Computed values

Formula; Space group; Theory; Isochoric heat capacity CV at T = 50 K [J/(mol K)]; Isochoric heat capacity CV at T = 100 K [J/(mol K)]; Isochoric heat capacity CV at T = 200 K [J/(mol K)]; Isochoric heat capacity CV at T = 298 K [J/(mol K)]; Isochoric heat capacity CV at T = 600 K [J/(mol K)]; Isochoric heat capacity CV at T = 1000 K [J/(mol K)]
AlRuFeV; F-43m; r2SCAN; 7.6; 37.6; 74.0; 86.8; 96.4; 98.4
AgNa3S2; Ibam; r2SCAN; 45.0; 94.2; 130.2; 140.4; 147.0; 148.8